Simulation summary

the ε-GaSe(0001)/orthorhombic YCuS2(100) interface was studied in r2SCAN+rVV10 with HSE06 band edges, where its valence band offset (film relative to the substrate) equals 0.550 eV and its conduction band offset (film relative to the substrate) equals -0.321 eV.